DFT results

Q: What does DFT (r2SCAN) give for KIrF6 (R-3m)?
A: The unit-cell volume (hexagonal axes, 24 atoms) is 360.4 Å³.

Task: estimate the r²SCAN+rVV10 result for CaSc2I6 (P312).
Answer: unit-cell volume (9 atoms) 329.8 Å³

Task: estimate the DFT (r2SCAN) result for SrV3O8 (Cm).
Answer: unit-cell volume (Z = 2) 293.3 Å³ and volume per atom 12.22 Å³

Task: estimate the r²SCAN+rVV10 result for Ag2ZnGeTe4 (I-42m).
Answer: unit-cell volume 481.0 Å³ and number of atoms in the cell 16

Task: estimate the DFT (r2SCAN) result for Nb4WCr3N4 (Amm2).
Answer: unit-cell volume 274.9 Å³, number of formula units Z 2 and volume per atom 11.45 Å³

Task: estimate the DFT-PBEsol result for Mn5FeSn2 (Amm2).
Answer: unit-cell volume (16 atoms) 210.4 Å³

Q: What does DFT (r2SCAN) give for CaAu2Si2 (I4/mmm)?
A: The unit-cell volume is 188.5 Å³ and the number of atoms in the cell is 10.

Q: What does MACE-MPA-0+D3(BJ) (machine-learned potential) give for ScBi2AlO6 (P-6m2)?
A: The unit-cell volume is 137.1 Å³ and the number of formula units Z is 1.